DFT results

formula & space group & system & functional & remark & result \\
\hline
BaSrZr2O6 & R3 & - & DFT (r2SCAN) & doubtful & mh* (harmonic average over directions) 3.131 mₑ \\
B3RbS5 & P1 & lattice parameters set to KB3S5 values & DFT (r2SCAN) & doubtful & mh* (harmonic average over directions) 2.571 mₑ \\
Cl5GaHf & C2/c & - & r2SCAN+rVV10 & - & minimum hafnium–chlorine bond distance d_min 2.40 Å; minimum gallium–chlorine bond distance d_min 2.78 Å \\
MnRhSiTi & F-43m & - & DFT (r2SCAN) & - & single-axis rms displacement u_rms (Ti, 298 K) 0.056 Å; single-axis rms displacement u_rms (Mn, 298 K) 0.054 Å; single-axis rms displacement u_rms (Rh, 298 K) 0.053 Å; single-axis rms displacement u_rms (Si, 298 K) 0.063 Å \\
MnS8V4 & P63/mmc & - & DFT (r2SCAN) & - & elastic modulus c11 173 GPa; elastic modulus c12 38.3 GPa; elastic modulus c13 20.7 GPa; elastic modulus c33 76.0 GPa; elastic modulus c44 32.3 GPa \\
RhNi4 & I4/mmm & - & DFT (r2SCAN) & - & compression modulus 223 GPa \\
La4O4Se3 & Amm2 & at 600 K & DFT (r2SCAN) & - & phonon frequency below which 50% of the heat is carried 52 cm^-1; phonon frequency below which 90% of the heat is carried 291 cm^-1 \\
Mo3O14P2Sr & P21/m & at T = 300 K & r2SCAN+U & - & phonon frequency below which 90% of the heat is carried for a grain size of 100 nm 263 cm^-1 \\
ZrIr & Cmcm & - & DFT (r2SCAN) & - & root-mean-square displacement of zirconium atoms along a at 298 K 0.065 Å; rms vibrational amplitude of Zr in the b direction at 298 K 0.066 Å; rms displacement of Zr along c at 298 K 0.071 Å; root-mean-square displacement of iridium atoms along a at 298 K 0.079 Å; rms vibrational amplitude of Ir in the b direction at 298 K 0.067 Å; rms displacement of Ir along c at 298 K 0.067 Å \\
F6H2Pb & C2/c & - & r2SCAN+SOC & - & spin-splitting energy ΔE (VB) 0.00 meV; k-linear spin-splitting coefficient of the valence band 0.00 eV Å; magnitude of the conduction-band spin splitting 0.00 meV; CB spin-splitting coefficient α 0.00 eV Å \\
BaMgO6SrTe & F-43m & holes in the valence band & r2SCAN+SOC & - & thermoelectric power (TEP) at 900 K with doping of 1e+18 per cubic centimetre 841 μV/K; thermoelectric power (TEP) at 900 K with doping of 1e+19 per cubic centimetre 643 μV/K; thermoelectric power (TEP) at 900 K with doping of 1e+20 per cubic centimetre 445 μV/K; thermoelectric power (TEP) at 900 K with doping of 1e+21 per cubic centimetre 247 μV/K \\
Ti2SnO6 & P-31m & - & hybrid DFT (HSE06) & - & calculated band gap 3.53 eV \\
BiCa2NbO6 & R3 & - & DFT (r2SCAN) & - & compression modulus 119 GPa \\
CoCuTe4 & C2/m & - & hybrid DFT (HSE06) & - & bandgap calculated with spin–orbit coupling (SOC) 0.00 eV \\
ordered Ba0.25Sr0.75O & Pm-3m & - & DFT (PBEsol) & - & mh* (harmonic average over directions) 0.842 mₑ \\
CoCr2Se6Tl2 & C2/m & - & DFT (r2SCAN) & - & heat of formation -0.58 eV atom⁻¹ \\